Computed values

formula, symmetry, theory, wavenumber of the most intense infrared band (HSE06) [cm-1], IR intensity of the strongest mode (HSE06) [km/mol per formula unit], total IR intensity per unit volume (HSE06) [km/mol per Å³], HSE06 IR intensity ratio I_max/ΣI [%], "maximum phonon frequency ω_max at Γ (HSE06, no NAC) [cm-1]"
CdAg₂GeTe₄, No. 121, HSE06, 214, 265, 3.06, 33, 230